yttrium indium selenide YIn2Se4 [R-3m, #166] | r2SCAN+rVV10 | modulus of rigidity 6 GPa | Young's modulus 16 GPa
Ba3Ga3Si [Imm2] | r2SCAN | modulus of rigidity 21 GPa | Young's modulus 51 GPa
cerium nickel phosphide Ce2Ni7P4 [Pmn2_1, #31] | r2SCAN | modulus of rigidity 69.3 GPa | Young's modulus 180 GPa | Poisson's ratio ν 0.30 | D_calc 7.65 g/cm3 | inverse volume compressibility 150 GPa | universal elastic anisotropy index 0.05
LaCuGeN [P4/nmm, #129] | r2SCAN | modulus of rigidity 63.8 GPa | Young's modulus 163 GPa | Poisson's ratio ν 0.27 | D_calc 7.25 g/cm3 | inverse volume compressibility 118 GPa | universal elastic anisotropy index 0.18
intermetallic TaAl10 [Fd-3m, #227] | r2SCAN | modulus of rigidity 47.1 GPa | Young's modulus 121 GPa | Poisson's ratio ν 0.29 | D_calc 3.85 g/cm3 | inverse volume compressibility 95.0 GPa | universal elastic anisotropy index 1.5
scandium tantalum boride ScTaB3 [Cmcm, #63] | r2SCAN | modulus of rigidity 223 GPa | Young's modulus 511 GPa
BaCu2O(AsO4) [P2_12_12_1, #19] | r2SCAN | modulus of rigidity 23 GPa | Young's modulus 61 GPa
CoGeSe [P2_1, #4] | r2SCAN | modulus of rigidity 91.3 GPa | Young's modulus 220 GPa | Poisson's ratio ν 0.20 | D_calc 7.38 g/cm3 | inverse volume compressibility 123 GPa | universal elastic anisotropy index 0.40
Nb2FeIn [P4/mmm] | r2SCAN | modulus of rigidity 66.8 GPa | Young's modulus 174 GPa | Poisson's ratio ν 0.30 | D_calc 8.66 g/cm3 | inverse volume compressibility 147 GPa | universal elastic anisotropy index 0.62
mercury phosphide HgP [R-3m, #166] | r2SCAN+rVV10 | modulus of rigidity 16 GPa | Young's modulus 41 GPa
KSrB5O9 [P21/c] | r2SCAN | modulus of rigidity 25.7 GPa | Young's modulus 65.5 GPa | Poisson's ratio ν 0.27 | D_calc 2.85 g/cm3 | inverse volume compressibility 44.7 GPa | universal elastic anisotropy index 1.3
lithium manganese oxide LiMn4O8 [Cm, #8] | r2SCAN+U | modulus of rigidity 67 GPa | Young's modulus 170 GPa
intermetallic Y3NiZn2Al3 [P-62m, #189] | r2SCAN | modulus of rigidity 51.2 GPa | Young's modulus 128 GPa | Poisson's ratio ν 0.25 | D_calc 5.08 g/cm3 | inverse volume compressibility 84.6 GPa | universal elastic anisotropy index 1.2
copper aluminum sulfide Cu2AlS3 [Cc, #9] | r2SCAN | modulus of rigidity 30.1 GPa | Young's modulus 80.9 GPa | Poisson's ratio ν 0.34 | D_calc 3.83 g/cm3 | inverse volume compressibility 86.5 GPa | universal elastic anisotropy index 1.1
magnesium mercury nickel oxide Mg2HgNi3O6 [R-3m, #166] | r2SCAN+U | modulus of rigidity 39 GPa | Young's modulus 110 GPa
intermetallic ErTl [Pm-3m, #221] | r2SCAN | modulus of rigidity 19.2 GPa | Young's modulus 52.3 GPa | Poisson's ratio ν 0.36 | D_calc 11.8 g/cm3 | inverse volume compressibility 62.9 GPa | universal elastic anisotropy index 3.1